First-principles data

| Formula | Space group | Theory | Result | experiment |
|---|---|---|---|---|
| FeSi2 | P4/mmm | r²SCAN | energy above the convex hull 71 meV per atom; cohesive energy Ec 4.88 eV/atom; Fermi-level density of states 0.30 per eV per atom; bare Sommerfeld coefficient 2.13 mJ/(mol K²); crystallographic density Dx 5.06 g/cm³ | density 4.74 g/cm³ (tetragonal, 298 K) |
| cubic ThAs | Fm-3m, #225 | r2SCAN+rVV10 | energy above the convex hull 0.0 meV per atom; cohesive energy Ec 6.31 eV/atom; Fermi-level density of states 0.64 per eV per atom; bare Sommerfeld coefficient 3.02 mJ/(mol K²); crystallographic density Dx 9.48 g/cm³; formation energy with SOC -1.601 eV/atom | - |